Q: What does HSE give for intermetallic SrNiPtZn2 (Cmcm)?
A: The volume is 18.9 Å³/atom.